First-principles data

Compound & Symmetry & Method & Result \\
\hline
3R-MoSe2 & R3m & PET-OMat-S+D3(BJ) (machine-learned potential) & cell volume V (hexagonal axes) 177.4 Å³; number of atoms in the cell 9 \\
ClLiORb$_2$ & P4/mmm & LDA & unit cell volume 111.0 Å³; number of formula units Z 1 \\